First-principles data

AgZn2InTe4 (space group I-4) (temperature: 900, bands: hse06, carriers: electrons, doping: 19) was studied in phonons at Γ and the response to a field (r2SCAN), where its static permittivity, as AMSET was given it equals 11.5 and its polar phonon's effective energy equals 22 meV.